Computed values

YScInN3 [P3m1, no. 156] by PET-OMAD-S (machine-learned potential) => volume of the conventional unit cell (6 atoms) 75.80 Å³
Y3GeS2 [P-3m1, no. 164] by r2SCAN meta-GGA => unit cell volume (6 atoms) 137.1 Å³
ZrNb4 [C2/m, no. 12] by r2SCAN meta-GGA => volume of the conventional unit cell 189.1 Å³, number of formula units Z 2
KF [Fm-3m] by DFT (PBEsol) => cell volume (Z = 4) 149.7 Å³
Nb2TiC3 [P-3m1] by SevenNet-0 (machine-learned potential) => cell volume 66.22 Å³, number of atoms in the cell 6, volume per atom 11.04 Å³
B2 SrO by N12 => unit cell volume 29.39 Å³, number of atoms in the cell 2
Pt5SnGe [P4/mmm, no. 123] by r2SCAN meta-GGA => unit cell volume 114.6 Å³, number of formula units Z 1
Ga4PAs3 [R3m, no. 160] by DFT (PBEsol) => unit cell volume (hexagonal axes) 528.1 Å³, number of formula units Z 3